Calculated properties

RhCrO3 (space group R3c, rhombohedral) by r2SCAN+rVV10 -> ΔH_f -1.71 eV atom⁻¹